Simulation summary

According to RPBE, the (110) surface of Sr2Cu9Al (space group Cmmm) has an energy of hydrogen adsorption with the revised Perdew–Burke–Ernzerhof (RPBE) functional of -0.52 eV, an E_ads of OH (RPBE) of -1.50 eV and a RPBE-calculated ΔE_ads(H) − ΔE_ads(OH) of 0.97 eV.
At the RPBE level, the rhombohedral Fe2Co2NiAl5 (11-20) surface (space group R-3m) (slab: large) shows an energy of hydrogen adsorption with the revised Perdew–Burke–Ernzerhof (RPBE) functional of -0.61 eV.